At the r2SCAN meta-GGA level, monoclinic KCu6As3 (space group Cm, #8) shows a volume of the conventional unit cell (40 atoms) of 752.0 Å³.

According to PBE+D3(BJ), orthorhombic Mo2Se3Te (space group Pmm2, #25) has a volume of the unit cell of 250.6 Å³ and a number of atoms in the cell of 12.